With BEEF-vdW, we obtain for Au1 C1 Mn2 (R-3m, No. 166) (remark: other calculations of this phase find no net moment) a net moment of 4.89 μB/formula unit.
Calculations on Al7 La16 N12 (P-3m1, No. 164) with LDA yield a magnetic moment of 0.00 μB/formula unit.
With r²SCAN, we obtain for Hg2 Mg1 Sc1 (Fm-3m, No. 225) a total spin moment of 0.00 μB/formula unit.
Calculations on Ag8PbMg16CdGa6S32 (P1) with r²SCANh yield a magnetic moment of 0.00 μB per formula unit.
Calculations on Mo1 N1 O7 Se1 (I4cm, No. 108) with r²SCAN+rVV10 (remark: the magnetic order is undecided) yield a total magnetic moment of 0.87 μB per formula unit.
Calculations on B3 Cr5 (I4/mcm, No. 140) with r²SCAN yield a magnetic moment of 0.00 μB/formula unit.
Calculations on cubic Laves phase LaPt<sub>2</sub> with PBEsol yield a net moment of 0.00 μB/formula unit.
With HSE06, we obtain for SrRuO3 (I4/mcm) a total magnetic moment of 2.00 μB/formula unit.
With AM05, we obtain for Hf1 Mn8 Zr3 (P3m1, No. 156) (remark: another spin order may be lower) a net moment of 3.67 μB per formula unit.
With r²SCAN, we obtain for Ga2 Ge1 N4 Zn1 (Pc, No. 7) a total magnetic moment per formula unit of 0.00 μB.
Calculations on TlF (P213) with r²SCAN+rVV10 yield a net magnetic moment of 0.00 μB per formula unit.
Calculations on Fe2 O6 Pb1 Sn1 (P4/mmm, No. 123) with PBEsol (remark: another spin order may be lower) yield a net moment per formula unit of 6.44 μB.
With r²SCAN+rVV10, we obtain for Al1 Fe8 Ga2 Zn1 (P-1, No. 2) (remark: another spin order may be lower) a total spin moment per formula unit of 19.34 μB.
Calculations on YMn8Ni4 (I4/mmm) with PBE yield a magnetic moment of 0.00 μB per formula unit.
With r²SCAN, we obtain for Mn13Fe2 (P-1) a magnetic moment of 0.00 μB/formula unit.
Calculations on Sb1 Sc2 Se1 (P6<sub>3</sub>/mmc, No. 194) with r²SCAN yield a total magnetic moment per formula unit of 0.00 μB.
Calculations on stillwellite-type NdSiBO<sub>5</sub> (P3<sub>1</sub>, No. 144) with r²SCAN+rVV10 (remark: 4f moments left out) yield a magnetic moment of 0.00 μB per formula unit.
With LDA, we obtain for NaBaThF7 (P21/m) a magnetic moment of 0.00 μB/formula unit.
With revPBE, we obtain for Ni2 Pd1 Pt1 (Cmmm, No. 65) a net moment of 2.12 μB per formula unit.
Calculations on HfGe (P63/mmc) with r²SCAN yield a magnetic moment of 0.00 μB per formula unit.
With r²SCAN, we obtain for Cu2 Li3 P2 (R-3m, No. 166) a net magnetic moment of 0.00 μB per formula unit.
With r²SCAN+U, we obtain for Al4 Ca12 Fe3 O48 Si4 Y1 Zr8 (C2, No. 5) (remark: the magnetic order is undecided) a magnetic moment of 5.00 μB per formula unit.
With r²SCAN+rVV10, we obtain for Au1 Sn1 Te3 (R3m, No. 160) a net magnetic moment of 0.00 μB per formula unit.
Calculations on Cs2 Ni1 Sb2 (Imma, No. 74) with r²SCAN yield a magnetic moment of 0.00 μB/formula unit.